Crystal & Space group & Case & Method & Remark & Result \\
\hline
Ta$_6$NiPt$_3$ & Amm2, No. 38 & ε$_{biax}$ = +1.5% in the (100) plane & HSE12s & - & calculated electronic band gap 0.00 eV \\
Nb$_2$AlC(0001) grown on Ca(111) & - & - & r2SCAN+rVV10 & - & ideal work of separation 2.43 J m⁻²; closest atomic contact across the interface 3.07 angstrom; Φ(film) − Φ(substrate) 1.84 eV \\
CaFe2Ga2C & P4/mmm & - & r2SCAN & - & volume-normalised absorption cross-section of a small spherical particle in water over 400–700 nm 15 μm²/μm³; volume-normalised absorption cross-section of a small spherical particle in water over 700–1350 nm 7.1 μm²/μm³ \\
AgSnAsTe$_3$ & P2$_1$/m, No. 11 & - & HSE06 & - & calculated electronic band gap 0.65 eV \\
KSnSe$_3$ & P-1, No. 2 & - & r2SCAN+rVV10 & - & per-atom electron population of the occupied K(3p) states 6.0; occupied K 3p band center relative to the valence band maximum -13.65 eV; per-atom electron population of the occupied Sn(5s) states 1.2; occupied Sn 5s band center relative to the valence band maximum -7.81 eV; per-atom electron population of the occupied Sn(5p) states 2.1; per-atom electron population of the occupied Se(4p) states 4.6 \\
Cs$_2$PoBr$_4$Cl$_2$ & I4/mmm, No. 139 & - & HSE06 & - & calculated smallest direct gap 3.65 eV; calculated E$_g$^SOC 2.42 eV; calculated min. direct gap (incl. SOC) 2.78 eV \\
BaSr$_3$O$_4$ & Pm-3m, No. 221 & ε$_{biax}$ = -1% in the (001) plane & optB88-vdW & without LO-TO splitting & highest phonon wavenumber at q = 0 (without LO–TO splitting) 323 1/cm \\
Cu$_3$PS$_4$ & I-42m, No. 121 & point defect Si$_{\mathrm{P}}$, substituted fraction x = 1/4 & r2SCAN & - & ΔE$_{sub}$ -1.31 eV \\
TiV$_3$Ga$_2$ & C2/m, No. 12 & - & r2SCAN & - & resistivity × MFP, worst axis 47.7 ×10⁻¹⁶ Ω m² \\
CaPd$_3$Bi$_3$ & C2/m, No. 12 & - & r2SCAN & - & total DOS at the Fermi energy calculated with SOC 0.36 per eV per atom \\
RbInTe$_2$ & I4/mcm, No. 140 & - & G0W0 from r2SCAN (with r2SCAN's spin-orbit coupling added) & - & calculated energy difference between the lowest direct and fundamental quasiparticle gaps (G₀W₀ including spin–orbit coupling) 0.49 eV \\
MnRh$_4$ZnGa$_2$ & P4/mmm, No. 123 & - & r2SCAN & - & EFG V$_{zz}$ (Zn) -0.02 ×10²¹ V/m² \\